Simulation summary

HSE06 with spin–orbit coupling run on CaBa₂C₆O₆N₆ (R3̄), conduction electrons finished: highest power factor over relaxation time (300 K) = 18 ×10¹⁰ W/(m K² s), highest power factor over relaxation time (600 K) = 22 ×10¹⁰ W/(m K² s), highest power factor over relaxation time (900 K) = 23 ×10¹⁰ W/(m K² s)
HSE06 with spin–orbit coupling run on AlAgP₂Se₆ (C2), conduction electrons finished: highest power factor over relaxation time (with a coefficient of at least 100 microvolt per K, 300 K) = 2.3 ×10¹⁰ W/(m K² s), highest power factor over relaxation time (with a coefficient of at least 100 microvolt per K, 600 K) = 25 ×10¹⁰ W/(m K² s)
HSE06 with spin–orbit coupling run on Ti₇Ca₂O₁₆ (R3̄), mobile holes (h⁺) finished: highest power factor over relaxation time (300 K) = 8.8 ×10¹⁰ W/(m K² s), highest power factor over relaxation time (600 K) = 24 ×10¹⁰ W/(m K² s), highest power factor over relaxation time (900 K) = 31 ×10¹⁰ W/(m K² s)
r²SCAN with spin–orbit coupling run on pyrochlore-type scandium disilicate, mobile holes (h⁺) finished: highest power factor over relaxation time (300 K) = 39 ×10¹⁰ W/(m K² s), highest power factor over relaxation time (600 K) = 60 ×10¹⁰ W/(m K² s), highest power factor over relaxation time (900 K) = 66 ×10¹⁰ W/(m K² s)
HSE06 with spin–orbit coupling run on LT-magnesium nickel hydride, conduction electrons finished: highest power factor over relaxation time (300 K) = 13 ×10¹⁰ W/(m K² s), highest power factor over relaxation time (600 K) = 31 ×10¹⁰ W/(m K² s), highest power factor over relaxation time (900 K) = 60 ×10¹⁰ W/(m K² s)
r²SCAN with spin–orbit coupling run on rubidium metaarsenite (RbAsO₂) (Pbcm), conduction electrons finished: highest power factor over relaxation time (300 K) = 21 ×10¹⁰ W/(m K² s), highest power factor over relaxation time (600 K) = 35 ×10¹⁰ W/(m K² s), highest power factor over relaxation time (900 K) = 41 ×10¹⁰ W/(m K² s)
HSE06 with spin–orbit coupling run on AuBiOS (C2/m), conduction electrons finished: highest power factor over relaxation time (300 K) = 1.9 ×10¹⁰ W/(m K² s), highest power factor over relaxation time (600 K) = 5.0 ×10¹⁰ W/(m K² s), highest power factor over relaxation time (900 K) = 9.0 ×10¹⁰ W/(m K² s)
HSE06 with spin–orbit coupling run on NaCl-type potassium hydride, conduction electrons finished: highest power factor over relaxation time (300 K) = 13 ×10¹⁰ W/(m K² s), highest power factor over relaxation time (600 K) = 37 ×10¹⁰ W/(m K² s), highest power factor over relaxation time (900 K) = 66 ×10¹⁰ W/(m K² s)
HSE06 with spin–orbit coupling run on diselenium pentoxide (Se₂O₅) (P2₁/c), conduction electrons finished: highest power factor over relaxation time (300 K) = 24 ×10¹⁰ W/(m K² s), highest power factor over relaxation time (600 K) = 49 ×10¹⁰ W/(m K² s), highest power factor over relaxation time (900 K) = 70 ×10¹⁰ W/(m K² s)
HSE06 with spin–orbit coupling run on RbTlO2 (R-3m), electrons finished: highest power factor over relaxation time (300 K) = 2.3 ×10¹⁰ W/(m K² s), highest power factor over relaxation time (600 K) = 6.2 ×10¹⁰ W/(m K² s), highest power factor over relaxation time (900 K) = 11 ×10¹⁰ W/(m K² s)
r²SCAN with spin–orbit coupling run on In₃YS₆ (P2₁/m), conduction electrons finished: highest power factor over relaxation time (300 K) = 4.4 ×10¹⁰ W/(m K² s), highest power factor over relaxation time (600 K) = 9.9 ×10¹⁰ W/(m K² s), highest power factor over relaxation time (900 K) = 15 ×10¹⁰ W/(m K² s)
HSE06 with spin–orbit coupling run on CdC₅ONH₅Cl₂ (C2/c), conduction electrons finished: highest power factor over relaxation time (300 K) = 8.2 ×10¹⁰ W/(m K² s), highest power factor over relaxation time (600 K) = 11 ×10¹⁰ W/(m K² s), highest power factor over relaxation time (900 K) = 11 ×10¹⁰ W/(m K² s)